DFT results

According to HSEsol, CsAu2As (Fd-3m) has a conventional cell volume of 1332 Å³ and a number of atoms in the cell of 32. According to r2SCAN, Sr4CuO5 (P2_1/m) has a conventional cell volume (Z = 2) of 323.2 Å³.